formula & symmetry & method & result \\
\hline
monoclinic RbTaO$_{3}$ & - & HSE06 & theoretical min. direct gap 5.26 eV; theoretical band gap in the presence of spin-orbit coupling 5.14 eV; theoretical smallest same-k valence-to-conduction gap with SOC 5.24 eV \\
Ca$_{4}$MnO$_{5}$ & I4/m, no. 87 & GW (G0W0 from r²SCAN) & theoretical min. direct gap 4.88 eV; theoretical band gap in the presence of spin-orbit coupling 4.88 eV; quasiparticle weight at the valence band maximum 0.74; QP renormalization factor Z$_{CBM}$ 0.83 \\
Ca$_{3}$Sn$_{2}$S$_{7}$ & P6$_{3}$, no. 173 & HSE06 & theoretical min. direct gap 2.51 eV; theoretical band gap in the presence of spin-orbit coupling 2.50 eV; theoretical smallest same-k valence-to-conduction gap with SOC 2.52 eV \\
Zr$_{3}$BN$_{5}$ & C2/m, no. 12 & r2SCAN & theoretical min. direct gap 1.49 eV \\